DFT results

| Formula | Symmetry | Functional | Net moment [μB/formula unit] |
|---|---|---|---|
| Sn4Rh | P3121, No. 152 | r2SCAN meta-GGA | 0.00 |